DFT results

Q: What does PET-OMat-S (machine-learned potential) give for GaIn₃Pd₄Sn₄ [P-43m]?
A: The E_form is -0.4 eV/atom.

Q: What does r2SCAN give for Ag2InAlO4 [Pbcm]?
A: The volume per atom is 13 Å3/atom.

Task: estimate the HSE06 with spin–orbit coupling result for hole-type charge carriers in CuGaSe₃Zn [Cm].
Answer: thermopower S with 1e+18 carriers/cm³ at 300 K 517 μV K⁻¹, thermopower S with 1e+19 carriers/cm³ at 300 K 323 μV K⁻¹, thermopower S with 1e+20 carriers/cm³ at 300 K 148 μV K⁻¹ and thermopower S with 1e+21 carriers/cm³ at 300 K 30 μV K⁻¹

Q: What does HSE06 give for Se₂TeZn₃(100) [I-4m2] (8.2 Å thick)?
A: The specific surface energy is 0.3 J m-2.

Q: What does PBEsol+D3 give for HgMg₃Se₃Te [P3m1] (biaxial ε∥ = -1.2%, (11-20) plane)?
A: The computed band gap Eg is 0.8 eV.

Task: estimate the r2SCAN+rVV10 result for the (100) surface of BaCdSbF [P4/nmm] (ending in BaCdSbF over BaCdSbF).
Answer: vertical relaxation of surface barium (negative towards the centre of the slab) -0.20 Å, vertical relaxation of surface cadmium (negative towards the centre of the slab) -0.15 Å, vertical relaxation of surface antimony (negative towards the centre of the slab) 0.20 Å and vertical relaxation of surface fluorine (negative towards the centre of the slab) -0.19 Å

Q: What does MS0 give for Ag₃HfNaS₄ [Ima2]?
A: The harmonic mean of the directional hole effective masses is 1.443 m_e.

Task: estimate the PET-OMat-S (machine-learned potential) result for N₄TeZn₃ [I-42m].
Answer: volume per atom 13 Å3/atom

Task: estimate the HSE06 result for La2CoNiO6 [R-3].
Answer: lowest zone-center optical phonon frequency (negative if imaginary) 70.22 cm-1

Task: estimate the r2SCAN result for Au₂Sc₅ [Ibam].
Answer: total DOS at the Fermi energy calculated with SOC 0.47 per eV per atom

Task: estimate the HSE06 result for BaBiNa [P-62m].
Answer: computed band gap Eg 0.9 eV

Task: estimate the r2SCAN+rVV10 result for MoO2Br2 [Pmm2].
Answer: electron band mass 2.10 m_e

Q: What does BEEF-vdW give for CoFe₂Pb [F-43m]?
A: The computed band gap Eg is 0.0 eV.

Task: estimate the r2SCAN+rVV10 result for AmTe₂Tl [R-3m].
Answer: partial DOS of Tl 6s states at EF per eV and Tl atom 0.064, partial DOS of Tl 6p states at EF per eV and Tl atom 0.066, partial DOS of Am 6d states at EF per eV and Am atom 0.14, partial DOS of Am 5f states at EF per eV and Am atom 1.59, partial DOS of Te 5s states at EF per eV and Te atom 0.003 and partial DOS of Te 5p states at EF per eV and Te atom 0.40

Task: estimate the HSE06 result for BeCd₃S₄ [I-42m].
Answer: E_form -0.9 eV/atom

Task: estimate the r2SCAN result for Ba₂CuGa₄Zn₃ [P-4m2].
Answer: dip position in the reflection spectrum 510 nm and reflectivity at the dip 50 %